DFT results

CS2 [Cmce] (at 0.5 GPa) was studied in HSE06+D3, where its compression modulus equals 7 GPa.

Within r2SCAN meta-GGA, LaRhCu [Pnma, No. 62] is found to have a compression modulus of 94 GPa.

Within r2SCAN meta-GGA, Li4Ba3Bi4 [Immm] is found to have a compression modulus of 30 GPa.

Ag2SiTe3 [Cc] was studied in r2SCAN+rVV10, where its compression modulus equals 38 GPa.

Within r2SCAN meta-GGA, La$_{3}$RhGa$_{3}$Si$_{2}$ [P-62m, No. 189] is found to have a compression modulus of 78 GPa.

Li2ZnMn3O8 [P213] was studied in r2SCAN+U, where its compression modulus equals 142 GPa.

Sc$_{6}$BiSb$_{2}$Se$_{3}$ [C2/m, No. 12] was studied in r2SCAN meta-GGA, where its compression modulus equals 75 GPa.

Within r2SCAN+U+rVV10, V$_{6}$O$_{5}$F$_{19}$ [P1, No. 1] is found to have a compression modulus of 30 GPa.

Within MACE-MPA-0 (machine-learned potential), Ca$_{4}$CdSnPb [R3m, No. 160] (1 + 1 superlattice) is found to have a compression modulus of 31 GPa.

ScZrAu$_{6}$ [Pmm2, No. 25] was studied in r2SCAN meta-GGA, where its compression modulus equals 147 GPa.

Within r2SCAN meta-GGA, ZnSnTeO6 [P321] is found to have a compression modulus of 160 GPa.

RbTa$_{3}$Mo$_{6}$Si$_{18}$N$_{36}$ [P-6m2, No. 187] was studied in r2SCAN meta-GGA, where its compression modulus equals 76 GPa.

PdTi$_{2}$S$_{6}$ [P-1, No. 2] was studied in r2SCAN+rVV10, where its compression modulus equals 39 GPa.

hexagonal close-packed Tl was studied in revTPSS, where its compression modulus equals 37 GPa. As measured, Tl (P63/mmc) has a bulk modulus of 35.9 GPa (300 K).

Within r2SCAN meta-GGA, GeVO$_{2}$ [R-3m, No. 166] is found to have a compression modulus of 127 GPa.

Within SevenNet-l3i5 (machine-learned potential), ZrSnS$_{2}$Se$_{2}$ [Cc, No. 9] is found to have a compression modulus of 31 GPa.